1. Ca3NiMnO6 in R-3c: r²SCAN+U Curie–Weiss θ -64 K
2. Ba2Cr2OSe2F2 in I4/mmm: r²SCAN Curie–Weiss θ -535 K, magnon energy bandwidth 117 meV, maximum magnon propagation speed 27 km/s
3. MgFeSnF6 in C2: r²SCAN+U Curie–Weiss θ -0.76 K
4. Li3Mn2PaSe6 in C2/m: r²SCAN Curie–Weiss θ -93 K